First-principles data

- RuP₂O₇ (P1̄): r²SCAN percent a-axis strain at 1% volumetric strain 0.27, percentage b-axis strain at 1% volumetric strain 0.23, per cent change in c-axis length for a unit-cell volume change of 1 per cent 0.29